K2CN2 [C2/m] | DFT-HSE06 | unit-cell volume (Z = 2): 182.8 Å³ | volume per atom: 18.28 Å³